Simulation summary

Crystal	Symmetry	Theory	Remark	Result
NdCuSb2	P4/nmm	DFT (r2SCAN)	-	Tc for a Coulomb pseudopotential of 0.10 with 4f moments neglected 0.59 K; Tc for a Coulomb pseudopotential of 0.16 with 4f moments neglected 0.11 K
UTaN2	Pnma, orthorhombic	DFT (r2SCAN)	-	Fermi-level DOS including spin-orbit effects 0.46 per eV per atom
Ge5Sb2Te3 glass	-	r2SCAN+rVV10	a learned potential made the glass	density 5.57 g/cm³
Ba2MnPdO6	R-3m, rhombohedral	r2SCAN+U	has imaginary modes	min. phonon freq. (imag. as negative) -109 cm^-1; highest phonon frequency ω_max 688 cm^-1